Computed values

| crystal | space group | functional | result |
|---|---|---|---|
| Rb2TaI6O18 | No. 148 | r2SCAN meta-GGA | worst-axis ρ0λ 151 ×10⁻¹⁶ Ω m² |
| In2CoMg | No. 44 | r2SCAN meta-GGA | worst-axis ρ0λ 31.3 ×10⁻¹⁶ Ω m² |
| Ti4YCa3O12 | No. 6 | r²SCAN+U | worst-axis ρ0λ 51.2 ×10⁻¹⁶ Ω m²; spin polarization of the current 100 % |
| In5Au3Yb2 | No. 36 | r2SCAN meta-GGA | worst-axis ρ0λ 42.3 ×10⁻¹⁶ Ω m² |
| SnAg6Sb | No. 25 | r2SCAN meta-GGA | worst-axis ρ0λ 23.6 ×10⁻¹⁶ Ω m² |
| Sc2Se | No. 194 | r2SCAN meta-GGA | worst-axis ρ0λ 35.3 ×10⁻¹⁶ Ω m²; spin polarization of the current -12 % |
| Ga4Rh2LaCa | No. 38 | r2SCAN meta-GGA | worst-axis ρ0λ 19.2 ×10⁻¹⁶ Ω m² |
| Al9Rh2La | No. 141 | r2SCAN meta-GGA | worst-axis ρ0λ 46.6 ×10⁻¹⁶ Ω m² |
| Co11Mn4Ge5 | No. 166 | r2SCAN meta-GGA | worst-axis ρ0λ 17.8 ×10⁻¹⁶ Ω m²; spin polarization of the current 95 % |
| Zr8Sn2C3N3 | P-3m1 | r2SCAN meta-GGA | worst-axis ρ0λ 38.1 ×10⁻¹⁶ Ω m² |
| Cu4RhNi4 | No. 139 | r2SCAN meta-GGA | worst-axis ρ0λ 8.35 ×10⁻¹⁶ Ω m²; spin polarization of the current 50 % |
| Sn4AuCu3Sr2 | No. 115 | r2SCAN meta-GGA | worst-axis ρ0λ 21.2 ×10⁻¹⁶ Ω m² |
| Zn6RhMg12 | No. 148 | r2SCAN meta-GGA | worst-axis ρ0λ 21.4 ×10⁻¹⁶ Ω m² |
| Ca3HfTa3N8 | R-3m | r2SCAN meta-GGA | worst-axis ρ0λ 32.3 ×10⁻¹⁶ Ω m² |
| Mn5Ti3B2 | No. 127 | r2SCAN meta-GGA | worst-axis ρ0λ 47.0 ×10⁻¹⁶ Ω m²; spin polarization of the current 49 % |
| Pt2SrGeSb | No. 11 | r2SCAN meta-GGA | worst-axis ρ0λ 34.0 ×10⁻¹⁶ Ω m² |
| WPt6Cu5 | Cmmm | r2SCAN meta-GGA | worst-axis ρ0λ 15.8 ×10⁻¹⁶ Ω m² |
| InPtLa | No. 189 | r2SCAN meta-GGA | worst-axis ρ0λ 24.5 ×10⁻¹⁶ Ω m² |
| GaMg3Ca4 | No. 123 | r2SCAN meta-GGA | worst-axis ρ0λ 17.2 ×10⁻¹⁶ Ω m² |
| CoAsTe | P21/c | r2SCAN meta-GGA | worst-axis ρ0λ 119 ×10⁻¹⁶ Ω m² |
| Co2Fe13 | No. 12 | r2SCAN meta-GGA | worst-axis ρ0λ 10.8 ×10⁻¹⁶ Ω m²; spin polarization of the current 64 % |
| Au2Ba3Si4 | No. 12 | r2SCAN meta-GGA | worst-axis ρ0λ 59.3 ×10⁻¹⁶ Ω m² |
| TiTa5Ir2 | P-4m2 | r2SCAN meta-GGA | worst-axis ρ0λ 16.5 ×10⁻¹⁶ Ω m² |
| HfNb2Ga2 | P4/mbm | r2SCAN meta-GGA | worst-axis ρ0λ 22.2 ×10⁻¹⁶ Ω m² |
| Zr2AuGa3 | Cm | r2SCAN meta-GGA | worst-axis ρ0λ 25.3 ×10⁻¹⁶ Ω m² |
| Ni2NdSb2 | No. 129 | r2SCAN meta-GGA | worst-axis ρ0λ 27.0 ×10⁻¹⁶ Ω m² |
| Zn5Pt2Sr5 | No. 12 | r2SCAN meta-GGA | worst-axis ρ0λ 28.9 ×10⁻¹⁶ Ω m² |
| Mo2VTaB4 | No. 38 | r2SCAN meta-GGA | worst-axis ρ0λ 11.1 ×10⁻¹⁶ Ω m² |
| Al3Au2PtZr3 | No. 189 | r2SCAN meta-GGA | worst-axis ρ0λ 43.0 ×10⁻¹⁶ Ω m² |
| Sn3InPd | No. 12 | r2SCAN meta-GGA | worst-axis ρ0λ 30.1 ×10⁻¹⁶ Ω m² |
| AgPt2Ni | No. 166 | r2SCAN meta-GGA | worst-axis ρ0λ 12.3 ×10⁻¹⁶ Ω m²; spin polarization of the current 12 % |
| Y3Ir2PtZn3 | P-62m | r2SCAN meta-GGA | worst-axis ρ0λ 21.3 ×10⁻¹⁶ Ω m² |